Within HLE17, FeCuSb2O6 [R3] (on the lattice of FeCuBi2O6) is found to have a largest local magnetic moment (spin contribution) of 3.884 μB.

CrNiF6 [R-3] (biaxially strained by -2% in the (0001) plane) was studied in r²SCAN+rVV10, where its largest local magnetic moment (spin contribution) equals 1.823 μB, its strain energy equals 2.075 meV atom⁻¹ and its mean in-plane stress (negative in compression) equals -1.589 GPa.

Within r2SCAN, neptunium(III) bromide (NpBr3) [P63/m] (biaxially strained by +1.6% in the (0001) plane) is found to have a largest local magnetic moment (spin contribution) of 3.976 μB, a strain energy of 1.219 meV atom⁻¹ and a mean in-plane stress (negative in compression) of 0.448 GPa.

Within r²SCAN+SOC, K2VBr6 [C2/m] is found to have a largest local magnetic moment (spin contribution) of 1.098 μB and a maximum on-site orbital magnetic moment (absolute value) of 0.057 μB.

The (010) surface of Sr2UCu2S5 [C2/m] (5.9 Å film) was studied in HSE06, where its largest local magnetic moment (spin contribution) equals 2.302 μB.

VGaF6 [R-3] ((0001) in-plane biaxial strain of +2.25%, no out-of-plane cell relaxation) was studied in r2SCAN, where its largest local magnetic moment (spin contribution) equals 1.658 μB, its strain energy equals 2.147 meV atom⁻¹ and its mean in-plane stress (negative in compression) equals 1.190 GPa.

Within SCAN+rVV10, Rb2VMnF6 [Fm-3m] is found to have a largest local magnetic moment (spin contribution) of 4.580 μB.

Within r2SCAN, dicesium uranium hexabromide (Cs2UBr6) [Fm-3m] is found to have a largest local magnetic moment (spin contribution) of 2.109 μB.